Calculated properties

C11H15BF2 (space group P-1, #2) | r2SCAN+rVV10 | volume of the conventional unit cell (58 atoms) 472.7 Å³
Cs4SbCl (space group P4/mmm) | r2SCAN+rVV10 | unit cell volume 319.3 Å³ | number of formula units Z 1